We ran r2SCAN+U on orthorhombic Mg3MnO4 (No. 65) and found that its total magnetic moment per formula unit is 0.00 μB.

We ran r²SCAN on orthorhombic Mn3Ni4Pt (No. 65) (remark: another spin order may be lower) and found that its total magnetic moment per formula unit is 14.17 μB.